Simulation summary

| Formula | Symmetry | Method | Result |
|---|---|---|---|
| ZrSn(BO3)2 | R-3 | r2SCAN+rVV10 | volume of the unit cell (hexagonal axes, 30 atoms) 360.3 Å³ |
| TiSe2 | Pa-3, No. 205 | rev-vdW-DF2 | volume of the unit cell 249.7 Å³; number of formula units Z 4; volume per atom 20.81 Å³ |
| Mg3InGaO6 | R3m, No. 160 | SevenNet-l3i5 (machine-learned potential) | volume of the unit cell (hexagonal axes) 402.1 Å³; number of atoms in the cell 33 |
| CdSnTe2 | R-3m, No. 166 | PBEsol | volume of the unit cell (hexagonal axes, Z = 3) 346.8 Å³ |
| Ba2Ni2SnSbGe4 | Amm2, No. 38 | HSE06 | volume of the unit cell (20 atoms) 439.7 Å³ |
| K2MnH9 | P-62m, No. 189 | r2SCAN | volume of the unit cell 393.5 Å³; number of atoms in the cell 36 |
| HfZrTaSe6 | R3, No. 146 | r2SCAN+D3(BJ) | volume of the unit cell (hexagonal axes) 648.0 Å³; number of atoms in the cell 27 |
| Tl8PbSnTe6 | I4/m, No. 87 | r2SCAN+rVV10 | volume of the unit cell 1024 Å³; number of formula units Z 2 |